DFT results

Formula & Space group & Case & Functional & Remark & Result \\
\hline
triclinic YFe$_{2}$B$_{2}$ & P$\bar{1}$ & - & DFT-r2SCAN & - & maximum local spin magnetic moment μ$_{spin}$ within a sphere 2.22 μB; E(best non-AM order) − E(best AM order) -241 meV per magnetic atom \\
LiAlS2 & R-3m & - & r²SCAN+D4 & - & lowest zone-centre optic mode frequency (negative when imaginary) -162.2 cm⁻¹; average ε$_{∞}$ 4.553; orientationally averaged refractive index in the long-wavelength limit 2.134; Δn (n$_{e}$ − n$_{o}$) -0.275 \\
triclinic Cu$_{7}$GaAl$_{4}$ & P$\bar{1}$ & - & DFT-r2SCAN & - & shear elastic modulus 69.5 GPa; modulus of elasticity 178 GPa; transverse contraction ratio 0.28; ρ 6.78 g/cm³; B 138 GPa; Ranganathan–Ostoja-Starzewski anisotropy index 0.34 \\
monoclinic MgZn$_{2}$Sb$_{2}$As$_{4}$ & C2/m & - & r²SCAN+rVV10 & - & ρ 5.78 g/cm³; E$_{coh}$ 2.71 eV atom⁻¹; density of states at the Fermi energy 0.006 per eV per atom \\
C18H4CuF10N2O4 & P-1 & - & r²SCAN+rVV10 & - & bulk modulus B 15 GPa \\
rhombohedral Sc$_{3}$Pd$_{4}$In & R$\bar{3}$m & - & DFT-r2SCAN & - & mean Sc Bader volume 10.6 Å³; mean Pd Bader volume 22.7 Å³; mean In Bader volume 18.8 Å³ \\
monoclinic CrSbS$_{3}$ & P2$_{1}$/m & - & r²SCAN+rVV10 & - & saturation magnetisation μ_0M_s 0.33 T \\
Rb2WS4 & Pnma & (100) surface, ending in S over Rb & r²SCAN+rVV10 & - & isotropic surface stress f (tensile positive) 0.1 N/m \\
tetragonal Gd$_{4}$Si$_{2}$O$_{7}$S$_{3}$ & I4$_{1}$/amd & - & DFT-r2SCAN & - & Θ$_{CW}$ -14 K \\
trigonal Rb$_{2}$LiCrBr$_{6}$ & P$\bar{3}$m1 & - & r²SCAN + SOC & - & orbital magnetic moment of chromium with spins along [110] 0.014 μB \\
CuAsF5 & C2/c & - & r²SCAN+rVV10 & without LO-TO splitting & ω$_{max}$(Γ) 654 cm⁻¹ \\
film of Mo(110) (Im$\bar{3}$m) on SrMg$_{2}$Sb$_{2}$(10$\bar{1}$1) (P$\bar{3}$m1), coincidence cell 2 & - & - & r²SCAN+rVV10 with HSE06 band edges & this method failed a lab check: a barrier's change between two metals on one substrate & electron Schottky barrier 0.341 eV; hole Schottky barrier 0.954 eV \\
LaNb2Ge2 & I4/mmm & - & DFT-r2SCAN & - & average interband ε₂ between 800 and 2500 nm 21 \\
junction between GaAsSb (Sb fraction 0.75) and AlAs, strained to In$_{0.75}$Al$_{0.25}$P (110) & - & - & HSE06 + SOC & - & E$_{c}$(AlAs) - E$_{c}$(GaAs$_{0.25}$Sb$_{0.75}$) 0.0697 eV; E$_{v}$(GaAs$_{0.25}$Sb$_{0.75}$) - E$_{v}$(AlAs) 1.37 eV; calculated band gap E$_{g}$ of GaAs$_{0.25}$Sb$_{0.75}$ 0.465 eV; calculated band gap E$_{g}$ of AlAs 1.90 eV \\
V4AlB5 & Amm2 & at 4.5 GPa & DFT-r2SCAN & - & lattice parameter a 2.940 Å; b 2.999 Å; c lattice constant 21.12 Å; ρ 5.078 g/cm³; average nearest-neighbour interatomic distance 2.020 Å; minimum distance from V to its nearest neighbors 2.154 Å \\
pyrochlore Lu$_{2}$Sn$_{2}$O$_{7}$ & - & - & DFT-r2SCAN & - & average vibrational frequency of the lutetium atoms 110 cm⁻¹; average vibrational frequency of the tin atoms 226 cm⁻¹; average vibrational frequency of the oxygen atoms 443 cm⁻¹ \\
monoclinic Sc$_{2}$Pd$_{2}$Ga$_{3}$Al & Cm & - & DFT-r2SCAN & - & Al-site V$_{zz}$ 1.38 ×10²¹ V/m²; asymmetry parameter of the electric field gradient at Al 0.32; size of the Al NMR quadrupolar coupling C$_{Q}$ 4.89 MHz; highest ν$_{NQR}$(Al) 1.44 MHz \\
rhombohedral CoTi$_{3}$Te$_{6}$ & R$\bar{3}$ & - & DFT-r2SCAN & - & Co-site V$_{zz}$ 1.32 ×10²¹ V/m²; asymmetry parameter of the electric field gradient at Co 0.13; size of the Co NMR quadrupolar coupling C$_{Q}$ 13.5 MHz; highest ν$_{NQR}$(Co) 2.88 MHz; Te-site V$_{zz}$ 9.20 ×10²¹ V/m²; asymmetry parameter of the electric field gradient at Te 0.43 \\
Ca2Ag2Zn & P4/mbm & - & DFT-r2SCAN & - & DOS at E$_{F}$ 0.53 per eV per atom \\
monoclinic Ca$_{2}$ZnGe$_{2}$ & C2/m & - & DFT-r2SCAN & - & second-order elastic constant C$_{46}$ 3.4 GPa \\
tetragonal GeTe$_{2}$ & I$\bar{4}$2d & - & HSE06+D3 & - & total magnetic moment per atom 0.00 Bohr magnetons per atom \\
trigonal Sc$_{2}$InAl$_{3}$N$_{6}$ & P$\bar{3}$m1 & biaxially strained by +0.8% in the (0001) plane & DFT-PBEsol & - & lowest zone-centre optic mode frequency (negative when imaginary) 93.20 cm⁻¹; directionally averaged lattice thermal conductivity κ$_{L}$ at 300 K 11.00 W/mK; basal-plane (⊥ c) lattice thermal conductivity at T = 300 K 11.91 W/mK; κ$_{L}$ along the c axis at 300 K 9.189 W/mK; average lattice thermal conductivity of the isotopically pure crystal at 300 K 11.01 W/mK \\
trigonal HfNbTe$_{4}$ & P$\bar{3}$m1 & - & DFT-r2SCAN & - & electronic density of states near the Fermi level (within about 0.4 eV) 0.430 states/eV per atom \\
monoclinic Ca$_{15}$NiIr$_{4}$O$_{24}$ & P2 & - & r²SCAN+U & - & B/G 2.62; longitudinal sound velocity v$_{L}$ 5.78 km/s; transverse sound velocity 2.91 km/s; v$_{m}$ 3.26 km/s; θ$_{D}$ 418 K; theoretical minimum κ$_{L}$ 1.2 W/mK \\